Computed values

Compound  Space group  Method  Result
TaRb2F6  #139  r2SCAN+rVV10  cell volume V (18 atoms) 315.9 Å³
ZnBa3P2O  #123  HSE06  cell volume V (Z = 1) 218.9 Å³
orthorhombic tridymite (SiO2)  #20  PET-OMAD-S (machine-learned potential)  cell volume V (24 atoms) 368.4 Å³
InGeTe  #166  r2SCAN+rVV10  cell volume V (hexagonal axes, 18 atoms) 559.9 Å³